crystal & symmetry & system & theory & remark & result \\
\hline
Ti2TaW5 & C2/m & +4.5% biaxial strain in the (001) plane, other dimensions held & DFT (r2SCAN) & - & lowest zone-center optical phonon frequency (negative if imaginary) 107.8 cm⁻¹ \\
Al1 Mn3 & Pm-3m & - & PET-OMat-S (machine-learned potential) & - & volume per atom 12 Å³/atom \\
Bi1 Ca2 Cs2 Sb1 & P4mm & - & r2SCAN+rVV10 & - & energy above hull (E$_{hull}$) 1 meV/atom; cohesive energy 2.87 eV/atom; ρ 4.31 g/cm³; formation energy with SOC -0.968 eV/atom \\
SrYAlGa3 & R3m & - & DFT-LDA & - & volume per atom 20 Å³/atom \\
Y2WO6 & P212121 & - & r2SCAN with spin–orbit coupling & - & spin-splitting energy ΔE (VB) 0.00 meV; coefficient α of the SOC-induced valence-band spin splitting 0.06 eV Å; conduction-band spin splitting Δ$_{c}$ 44 meV \\
In2 Se1 Te2 & I4$_{1}$md & holes & r2SCAN with spin–orbit coupling & - & Seebeck coefficient (1e+18 cm⁻³ doping, 300 K) 426 μV K⁻¹; Seebeck coefficient (1e+19 cm⁻³ doping, 300 K) 242 μV K⁻¹; Seebeck coefficient (1e+20 cm⁻³ doping, 300 K) 121 μV K⁻¹; Seebeck coefficient (1e+21 cm⁻³ doping, 300 K) 59 μV K⁻¹ \\
CoPt2S4 & Imma & - & DFT (r2SCAN) & - & 3d orbital population per Co atom (occupied states) 7.7; centroid of the occupied Co 3d PDOS (E$_{F}$ = 0) -2.01 eV; 5d orbital population per Pt atom (occupied states) 8.5; centroid of the occupied Pt 5d PDOS (E$_{F}$ = 0) -3.89 eV; 3p orbital population per S atom (occupied states) 4.4; centroid of the occupied S 3p PDOS (E$_{F}$ = 0) -4.79 eV \\
tetradymite-type Sb$_{2}$Te$_{2}$Se & - & - & HSE06 with spin–orbit coupling & - & S (undoped, τ ∝ 1/DOS, 600 K) -18 μV K⁻¹; S (undoped, τ ∝ 1/DOS, 900 K) -20 μV K⁻¹ \\
N6 Nb1 Ta3 Ti2 & R3 & - & DFT (PBEsol) & without LO-TO splitting & highest-frequency Γ mode without LO–TO splitting 590 cm⁻¹ \\
In4 Mg2 Zr1 & I4/mmm & - & DFT (r2SCAN) & - & absolute value of eQV_zz/h at the indium nucleus 315 MHz; maximum indium nuclear quadrupole resonance (NQR) frequency 51.2 MHz \\
Al5 Ba4 In1 Sr1 & P-6m2 & La at the Ba position (La$_{Ba}$) (14-fold site), 1 of 12 replaced & hybrid DFT (HSE06) & - & density of states within about 0.4 eV of the Fermi energy 0.514 states/eV per atom \\
Sn3 Y5 & I4/mcm & - & DFT (r2SCAN) & - & Y 4d partial density of states at the Fermi level per eV per Y atom 0.72; Sn 5s partial density of states at the Fermi level per eV per Sn atom 0.007; Sn 5p partial density of states at the Fermi level per eV per Sn atom 0.083 \\
Br3 Li6 N1 & Ibca & - & r2SCAN shifted to the HSE06 gap & - & refractive index for 589 nm light polarised parallel to the a-axis 1.87; refractive index along the b axis at 589 nm 1.86; refractive index along the c axis at 589 nm 1.84 \\
Bi2Sb2TeSe5 & P-1 & - & r2SCAN+rVV10 & - & E$_{hull}$ (compound itself excluded from the hull) 33 meV/atom \\
amorphous ZrO$_{2}$–Bi$_{2}$O$_{3}$–PbO (58.8 mol% ZrO$_{2}$, 17.6 mol% Bi$_{2}$O$_{3}$, 23.5 mol% PbO) & - & - & r2SCAN+rVV10 & a learned potential made the glass & harmonic phonon specific heat at 500 K 0.345 kJ/(kg K); harmonic phonon specific heat at 600 K 0.353 kJ/(kg K) \\
Ir1 Si1 Sr2 & Amm2 & - & DFT (r2SCAN) & - & silicon electric field gradient (V$_{zz}$) 2.94 ×10²¹ V/m²; η$_{Q}$(Si) 0.97 \\